Ga4As3Bi (P-43m) | SCAN0 | unit cell volume (Z = 1) 194.1 Å³
Ba2MnReO6 (Fm-3m) | PBE | unit cell volume 554.0 Å³ | number of formula units Z 4
Ca2LaBiO6 (R-3) | HISS | unit cell volume (hexagonal axes) 452.2 Å³ | number of atoms in the cell 30 | volume per atom 15.07 Å³
Sc2Zn2O5 (P-3m1) | HSE06 | unit cell volume (9 atoms) 111.2 Å³